First-principles data

Within DFT (r2SCAN), ZrGa₂ (space group Imma) is found to have a volume of the conventional unit cell of 209.0 Å³ and a number of atoms in the cell of 12.
Al₂B₃P₄As (space group R3m) was studied in PET-OMAD-S (machine-learned potential), where its volume of the conventional unit cell (hexagonal axes) equals 458.3 Å³ and its number of formula units Z equals 3.
calcium tantalum oxynitride (CaTaO₂N) (space group Pmc2₁) was studied in r2SCAN+rVV10, where its volume of the conventional unit cell equals 243.2 Å³, its number of formula units Z equals 4 and its volume per atom equals 12.16 Å³.
Within PET-MAD-S 1.6+D3(BJ) (machine-learned potential), GaAl4P4As (space group R3m) is found to have a volume of the conventional unit cell (hexagonal axes) of 618.9 Å³ and a number of atoms in the cell of 30.
Within DFT-LDA, GeAlSbSe (space group P3m1) is found to have a volume of the conventional unit cell (Z = 1) of 105.6 Å³.
Within DFT (r2SCAN), HfZr₃Sb₂P₂ (space group Cm) is found to have a volume of the conventional unit cell of 337.8 Å³ and a number of formula units Z of 2.
tetragonal double perovskite Sr2CdWO6 (space group I4/m) was studied in r2SCANh, where its volume of the conventional unit cell equals 271.0 Å³, its number of formula units Z equals 2 and its volume per atom equals 13.55 Å³.
Within vdW-DF-cx, Sb2Ga2S5Se (space group C2) is found to have a volume of the conventional unit cell of 498.9 Å³ and a number of formula units Z of 2.
Within DFT (PBE), CH₂B₂O₂ (space group I2₁2₁2₁) is found to have a volume of the conventional unit cell (Z = 4) of 347.8 Å³.
Within DFT (r2SCAN), Y₅Al₃C₄ (space group P4/mbm) is found to have a volume of the conventional unit cell (24 atoms) of 417.8 Å³ and a volume per atom of 17.41 Å³.
Within DFT (PBEsol), MgGeNAs (space group P3m1) is found to have a volume of the conventional unit cell (Z = 1) of 71.57 Å³.
Within PET-OMat-S (machine-learned potential), NaCu₃F₇ (space group C2/c) is found to have a volume of the conventional unit cell (44 atoms) of 551.6 Å³ and a volume per atom of 12.54 Å³.
ZrNb3Fe4P4 (space group Pm) was studied in DFT (PBEsol), where its volume of the conventional unit cell (Z = 1) equals 152.2 Å³ and its volume per atom equals 12.68 Å³.
Within DFT (r2SCAN), Ti₂CoB₂ (space group P4/mbm) is found to have a volume of the conventional unit cell (Z = 2) of 104.0 Å³.
Within MACE-MPA-0 (machine-learned potential), CsBiNb₂O₇ (space group P4/mmm) is found to have a volume of the conventional unit cell of 179.5 Å³ and a number of formula units Z of 1.
Al₂Se₅ (space group C2/m) was studied in HSE06+D3, where its volume of the conventional unit cell equals 359.2 Å³ and its number of atoms in the cell equals 14.
Within DFT (PBEsol), Y₃BiO₄Se₂ (space group Amm2) is found to have a volume of the conventional unit cell of 347.3 Å³ and a number of atoms in the cell of 20.
LiTl₂TaTe₄ (space group I4̄2m) was studied in r2SCAN+rVV10, where its volume of the conventional unit cell equals 517.4 Å³ and its number of atoms in the cell equals 16.
CoNi₇ (space group P4/mmm) was studied in DFT (r2SCAN), where its volume of the conventional unit cell equals 84.32 Å³ and its number of formula units Z equals 1.
Within SevenNet-l3i5 (machine-learned potential), Co₄RuSi₅ (space group P4/m) (remark: doubtful: it relaxed to a cell whose proportions differ from the given one's by over 8%) is found to have a volume of the conventional unit cell (Z = 1) of 113.7 Å³.
La₁₆Ni₇FeIr₈O₄₈ (space group P1̄) was studied in r2SCAN+U, where its volume of the conventional unit cell equals 994.4 Å³, its number of atoms in the cell equals 80 and its volume per atom equals 12.43 Å³.
Within CHGNet 0.3.0 (machine-learned potential), orthorhombic zinc germanium nitride (space group Pna2₁) is found to have a volume of the conventional unit cell of 186.9 Å³, a number of formula units Z of 4 and a volume per atom of 11.68 Å³.
half-Heusler TiPtSn (space group F4̄3m) was studied in MS2, where its volume of the conventional unit cell (Z = 4) equals 233.8 Å³ and its volume per atom equals 19.48 Å³.
NbCr2MnO8 (space group Cm) was studied in DFT (r2SCAN), where its volume of the conventional unit cell equals 279.1 Å³ and its number of atoms in the cell equals 24.